Q: What does r2SCAN meta-GGA give for Sc5Si2Sb (I4/mcm)?
A: The total spin moment M_spin with spin–orbit coupling (SOC) is 2.27 μB per formula unit.

Q: What does MACE-MPA-0 (machine-learned potential) give for Ti₃CrN₄ (Pm3̄m, #221)?
A: The bulk modulus K is 226 GPa.

Task: estimate the r2SCAN meta-GGA result for Pa8TiS17 (C2/m).
Answer: mean Bader charge on protactinium atoms 2.22 e, mean Bader charge on titanium atoms 1.69 e and mean Bader charge on sulfur atoms -1.14 e

Q: What does HSE06 hybrid DFT give for a Ba-on-Pt antisite (Ba_Pt) in Ba₅Pt₂O₉ (P321, #150) (2d (1/3, 2/3, z) with z = 0.9) (remark: further charges may be stable)?
A: The transition level (2-/0) above Ev is 0.87 eV and the transition level (2-/0) below Ec is 2.80 eV.

Q: What does r²SCAN+rVV10 with HSE06 band edges give for an O-for-Cl substitution (O_Cl) in RbCdCl₃ (Pnma, #62) (4c position, (x, y, z) = (0.47, 0.25, 0.1))?
A: The zero-phonon energy for electron capture at a centre of charge 0 is 2.98 eV, the Franck–Condon shift for electron capture at charge 0 is 1.27 eV, the average phonon energy for electron capture in charge state 0 is 23 meV, the lower-bound estimate of the Huang–Rhys parameter S for electron trapping in charge state 0 is 54.9, the classical barrier height Eb for radiationless electron capture at defect charge 0 is 0.58 eV and the free-to-bound emission peak (radiative electron capture, initial q = 0) is 1.71 eV.

Task: estimate the r²SCAN+rVV10 result for ZrSnTe₄ (Cmc2₁, #36) (remark: without LO-TO splitting).
Answer: maximum zone-center phonon frequency (no LO-TO splitting) 224 cm-1

Q: What does r2SCAN meta-GGA give for HfTiB₄ (P6/mmm, #191)?
A: The C_abs/V of a small sphere in water (400–700 nm) is 14 μm²/μm³ and the C_abs/V of a small sphere in water (700–1350 nm) is 4.4 μm²/μm³.

Q: What does EAM (force field) give for FeCoNi₃ (Cmcm, #63) (remark: without LO-TO splitting)?
A: The maximum zone-center phonon frequency (no LO-TO splitting) is 313 cm-1.

Q: What does HSE06 hybrid DFT give for Rb5PtO2Se (P4/mmm)?
A: The calculated band-gap energy is 1.6 eV.

Task: estimate the r2SCAN meta-GGA result for Ba₄Al₅ (P6₃/mmc, #194).
Answer: high-frequency edge of the phonon DOS 295 cm-1, phonon band center 143 cm-1, Debye characteristic temperature from the first moment of the phonon spectrum 274 K, width of the largest phonon bandgap 43 cm-1, ZPE 26.6 meV/atom and constant-volume specific heat capacity at 298 K 0.312 kJ/(kg K)

Q: What does r2SCAN meta-GGA give for Sr₂CaAg₃Sn₄ (P4̄m2, #115)?
A: The number of 4d electrons per silver atom in filled states is 9.8, the occupied Ag 4d band center relative to the Fermi level is -4.91 eV, the number of 5s electrons per tin atom in filled states is 1.6, the occupied Sn 5s band center relative to the Fermi level is -7.03 eV, the number of 5p electrons per tin atom in filled states is 3.4 and the occupied Sn 5p band center relative to the Fermi level is -1.97 eV.

Task: estimate the r²SCAN+rVV10 result for NBrCl (P1̄, #2).
Answer: calculated smallest direct gap 2.12 eV

Q: What does r2SCAN meta-GGA give for Ba₃In₈Sn₃ (Immm, #71)?
A: The CIE 1976 lightness is 84, the a* (CIELAB colour) is 0.00, the CIELAB b* (+ yellow, − blue) is -1 and the chroma in the CIE L*a*b* colour space is 1.

Q: What does r2SCAN meta-GGA give for Ag₃Ga₂Al₂ (C2/m, #12)?
A: The mean Bader atomic volume of silver is 21.3 Å^3, the mean Bader atomic volume of gallium is 17.9 Å^3 and the mean Bader atomic volume of aluminum is 12.6 Å^3.

Task: estimate the rev-vdW-DF2 result for Al₃BN₂P₂ (P4̄m2, #115).
Answer: frequency of the lowest Γ-point optical mode (negative values denote imaginary frequencies) 175.8 cm-1

Q: What does r²SCAN+rVV10 give for a film of cubic YH₂(111) on hexagonal Pd₂Si(0001)?
A: The work of separation is 2.60 J m⁻², the shortest distance across the interface is 1.79 Å and the contact potential Vc is -1.68 eV.